Calculations on Y2Be2GeO7 (P-421m) with r²SCAN yield an isochoric heat capacity (50 K) of 20 J/(mol K), an isochoric heat capacity (100 K) of 72 J/(mol K), an isochoric heat capacity (200 K) of 152 J/(mol K), an isochoric heat capacity (298 K) of 203 J/(mol K), an isochoric heat capacity (600 K) of 265 J/(mol K) and an isochoric heat capacity (1000 K) of 286 J/(mol K).
Calculations on monoclinic Fe2Al9 (P21/c) with r²SCAN yield an isochoric heat capacity (50 K) of 35 J/(mol K), an isochoric heat capacity (100 K) of 117 J/(mol K), an isochoric heat capacity (200 K) of 209 J/(mol K), an isochoric heat capacity (298 K) of 241 J/(mol K), an isochoric heat capacity (600 K) of 265 J/(mol K) and an isochoric heat capacity (1000 K) of 271 J/(mol K).
With r²SCAN, we obtain for orthorhombic SrCaTi2O6 (Pmc21) an isochoric heat capacity (50 K) of 27 J/(mol K), an isochoric heat capacity (100 K) of 83 J/(mol K), an isochoric heat capacity (200 K) of 159 J/(mol K), an isochoric heat capacity (298 K) of 197 J/(mol K), an isochoric heat capacity (600 K) of 233 J/(mol K) and an isochoric heat capacity (1000 K) of 243 J/(mol K).
Calculations on tetragonal AgAlSiO4 (I-4) with r²SCAN yield an isochoric heat capacity (50 K) of 26.6 J/(mol K), an isochoric heat capacity (100 K) of 53.9 J/(mol K), an isochoric heat capacity (200 K) of 92.4 J/(mol K), an isochoric heat capacity (298 K) of 118.3 J/(mol K), an isochoric heat capacity (600 K) of 153.3 J/(mol K) and an isochoric heat capacity (1000 K) of 165.9 J/(mol K).
With r²SCAN, we obtain for NbP4O12 (C2/c) an isochoric heat capacity (50 K) of 42 J/(mol K), an isochoric heat capacity (100 K) of 104 J/(mol K), an isochoric heat capacity (200 K) of 201 J/(mol K), an isochoric heat capacity (298 K) of 262 J/(mol K), an isochoric heat capacity (600 K) of 357 J/(mol K) and an isochoric heat capacity (1000 K) of 396 J/(mol K).
Calculations on tetragonal Hf2Pd2GaSb (I-42d) with r²SCAN yield an isochoric heat capacity (50 K) of 48.6 J/(mol K), an isochoric heat capacity (100 K) of 105.0 J/(mol K), an isochoric heat capacity (200 K) of 136.2 J/(mol K), an isochoric heat capacity (298 K) of 143.4 J/(mol K), an isochoric heat capacity (600 K) of 148.2 J/(mol K) and an isochoric heat capacity (1000 K) of 148.8 J/(mol K).
Calculations on In2CrTiF8 (P-1) with r²SCAN+U+rVV10 yield an isochoric heat capacity (50 K) of 72 J/(mol K), an isochoric heat capacity (100 K) of 144 J/(mol K), an isochoric heat capacity (200 K) of 223 J/(mol K), an isochoric heat capacity (298 K) of 257 J/(mol K), an isochoric heat capacity (600 K) of 287 J/(mol K) and an isochoric heat capacity (1000 K) of 295 J/(mol K).
Calculations on orthorhombic La2Al2GeS8 (Cmc21) with r²SCAN yield an isochoric heat capacity (50 K) of 74 J/(mol K), an isochoric heat capacity (100 K) of 162 J/(mol K), an isochoric heat capacity (200 K) of 251 J/(mol K), an isochoric heat capacity (298 K) of 286 J/(mol K), an isochoric heat capacity (600 K) of 313 J/(mol K) and an isochoric heat capacity (1000 K) of 320 J/(mol K).